Calculated properties

Q: What does r2SCAN+U give for FeAs3O9 (Cc)?
A: The heat capacity Cv at 50 K is 39 J/(mol K), the heat capacity Cv at 100 K is 101 J/(mol K), the heat capacity Cv at 200 K is 186 J/(mol K), the heat capacity Cv at 298 K is 231 J/(mol K), the heat capacity Cv at 600 K is 291 J/(mol K) and the heat capacity Cv at 1000 K is 311 J/(mol K).

Measurements on InCuTe2 (I-42d) find a standard entropy of 180.8 J/(mol K) (298 K, integrated from measured Cp, low-temperature calorimetry).
Task: estimate the DFT (PBEsol) result for InCuTe₂ (R3m).
Answer: 298.15 K entropy 176.20 J/(mol K)

Task: estimate the r2SCAN meta-GGA result for CoNiPt (P21/m).
Answer: hull distance 92 meV atom⁻¹, E_coh per atom 5.05 eV per atom, density of states at the Fermi level 0.95 per eV per atom, Sommerfeld parameter γ from the bare DOS at EF 6.75 mJ/(mol K²), D_calc 13.86 g/cm3 and formation energy with SOC -0.026 eV per atom

Task: estimate the r2SCAN meta-GGA result for Au₃LaBa (Cmcm).
Answer: hull distance 1 meV atom⁻¹, E_coh per atom 4.10 eV per atom, density of states at the Fermi level 0.52 per eV per atom, Sommerfeld parameter γ from the bare DOS at EF 6.15 mJ/(mol K²), D_calc 10.16 g/cm3 and formation energy with SOC -0.854 eV per atom